Simulation summary

compound	space group	case	method	remark	result
MoW4TaAs6	P3m1, no. 156	-0.8% uniaxial strain along [0001]	DFT (r2SCAN)	-	density of states within about 0.4 eV of the Fermi level 0.935 states/eV per atom; energy relative to the unstrained cell 0.581 meV/atom; uniaxial stress, positive in tension -1.738 GPa
ZrAcAsO2	Cmcm, no. 63	-	DFT (r2SCAN)	metallic, and in good metals electrons carry most of the heat	bulk over shear modulus 1.76; longitudinal sound speed 5.24 km/s; transverse sound speed 2.98 km/s; mean sound speed 3.31 km/s; Debye temperature 374 K; minimum lattice thermal conductivity 0.90 W/(m K)